First-principles data

Crystal; Symmetry; Functional; Result
Cl4 Cs2 F2 Ru1; #139; r²SCAN + SOC; "magnetocrystalline anisotropy energy per unit volume -3.65 MJ/m³; E_MAE -5.6 meV per magnetic atom"
Zn1 Zr3; #51; r²SCAN; "minimum Zr–Zn interatomic distance 2.84 Å; nearest-neighbour spacing d(Zr–Zr) 3.00 Å"